Calculated properties

Q: What does r2SCAN give for Ag₂AuV₃S₆ (space group P6̄2m)?
A: The energy above hull is 1 meV/atom, the cohesive energy is 4.23 eV/atom, the states at Fermi level is 0.06 per eV per atom, the unenhanced Sommerfeld coefficient is 1.8 mJ/(mol K²), the density is 6.06 g/cm³ and the formation energy with spin-orbit coupling is -0.822 eV/atom.

Task: estimate the r2SCAN result for CaRuGa₂ (space group Cmcm).
Answer: energy above hull 72 meV/atom, cohesive energy 3.93 eV/atom, states at Fermi level 0.57 per eV per atom, unenhanced Sommerfeld coefficient 5.36 mJ/(mol K²) and density 6.10 g/cm³

Task: estimate the r2SCAN result for Ca₂RuH₆ (space group Fm3̄m).
Answer: isochoric heat capacity (50 K) 16.2 J/(mol K), isochoric heat capacity (100 K) 46.8 J/(mol K), isochoric heat capacity (200 K) 81.0 J/(mol K), isochoric heat capacity (298 K) 108.9 J/(mol K), isochoric heat capacity (600 K) 163.8 J/(mol K) and isochoric heat capacity (1000 K) 195.3 J/(mol K)

Task: estimate the r2SCAN+rVV10 result for tetragonal AgI (space group P4/nmm).
Answer: vibrational entropy (50 K) 32.0 J/(mol K), vibrational entropy (100 K) 59.8 J/(mol K), vibrational entropy (200 K) 92.4 J/(mol K), vibrational entropy (298 K) 112.0 J/(mol K), vibrational entropy (600 K) 146.6 J/(mol K) and vibrational entropy (1000 K) 172.0 J/(mol K)
Experiment gives AgI (phase not stated) a standard entropy of 115.5 J/(mol K) (298 K).

Task: estimate the r2SCAN result for Sc₂TaFe₂ (space group Cmmm).
Answer: energy above hull 136 meV/atom, cohesive energy 5.03 eV/atom, states at Fermi level 0.62 per eV per atom, unenhanced Sommerfeld coefficient 7.25 mJ/(mol K²), density 7.29 g/cm³ and formation energy with spin-orbit coupling 0.030 eV/atom

Task: estimate the PBEsol+DMFT result for Cd₄Cu₂S₅O (space group C2/m) (at 7.5 GPa).
Answer: electronic heat capacity coefficient γ 2.52 mJ/(mol K²)

Task: estimate the PET-OMAD-S (machine-learned potential) result for Ca₂PdAu (space group Fm3̄m).
Answer: lowest optical phonon at the zone centre (negative if imaginary) 56.89 cm⁻¹, mean linear thermal expansion coefficient at 300 K 19.87 10⁻⁶/K, mean Grüneisen parameter at 300 K 1.870, heat capacity at constant pressure at 300 K 99.80 J/(mol K) and entropy at 298.15 K 179.96 J/(mol K)

Task: estimate the a learned potential, quasi-harmonic to first order, at constant pressure, without any electrons' part, on a structure that the potential relaxed and DFT didn't result for 3C-gallium phosphide (GaP).
Answer: heat capacity at constant pressure at 300 K by a learned potential 43.4 J/(mol K)
Experiment gives it a heat capacity of 44.4 J/(mol K) (298 K).

Task: estimate the r2SCAN result for Mg2PtNpO8 (space group Cmmm).
Answer: energy above hull 93 meV/atom, cohesive energy 5.11 eV/atom, states at Fermi level 0.25 per eV per atom, unenhanced Sommerfeld coefficient 7.1 mJ/(mol K²), density 7.24 g/cm³ and formation energy with spin-orbit coupling -2.128 eV/atom

Task: estimate the r2SCAN+U+rVV10 result for Cu2RhBr6 (space group C2/m).
Answer: energy above hull 27 meV/atom, states at Fermi level 0.51 per eV per atom, unenhanced Sommerfeld coefficient 10.71 mJ/(mol K²) and density 5.49 g/cm³

Q: What does PBEsol+DMFT give for BaPd4O8 (space group R-3m) (on the lattice of BaNi4O8)?
A: The electronic heat capacity coefficient γ is 32.64 mJ/(mol K²).

Q: What does r2SCAN+rVV10 give for BiPd₂Te₂ (space group P6₃/mmc)?
A: The energy above hull is 30 meV/atom, the cohesive energy is 3.63 eV/atom, the states at Fermi level is 0.48 per eV per atom, the unenhanced Sommerfeld coefficient is 5.70 mJ/(mol K²), the density is 9.44 g/cm³ and the formation energy with spin-orbit coupling is -0.311 eV/atom.

Task: estimate the r2SCAN result for La(CN₂)F (space group P2₁/m).
Answer: isochoric heat capacity (50 K) 16.5 J/(mol K), isochoric heat capacity (100 K) 45.0 J/(mol K), isochoric heat capacity (200 K) 76.0 J/(mol K), isochoric heat capacity (298 K) 90.0 J/(mol K), isochoric heat capacity (600 K) 107.5 J/(mol K) and isochoric heat capacity (1000 K) 116.5 J/(mol K)

Q: What does r2SCAN+rVV10 give for WMoTe₃Se (space group P3m1)?
A: The isochoric heat capacity (50 K) is 44.4 J/(mol K), the isochoric heat capacity (100 K) is 96.6 J/(mol K), the isochoric heat capacity (200 K) is 132.0 J/(mol K), the isochoric heat capacity (298 K) is 141.0 J/(mol K), the isochoric heat capacity (600 K) is 147.6 J/(mol K) and the isochoric heat capacity (1000 K) is 148.8 J/(mol K).

Task: estimate the r2SCAN result for TiPd₇Cu₄ (space group P3̄m1).
Answer: energy above hull 73 meV/atom, cohesive energy 4.31 eV/atom, states at Fermi level 0.47 per eV per atom, unenhanced Sommerfeld coefficient 13.3 mJ/(mol K²) and density 10.42 g/cm³

Task: estimate the r2SCAN result for CaHf(SO₄)₃ (space group R3c).
Answer: isochoric heat capacity (50 K) 70 J/(mol K), isochoric heat capacity (100 K) 136 J/(mol K), isochoric heat capacity (200 K) 218 J/(mol K), isochoric heat capacity (298 K) 274 J/(mol K), isochoric heat capacity (600 K) 360 J/(mol K) and isochoric heat capacity (1000 K) 398 J/(mol K)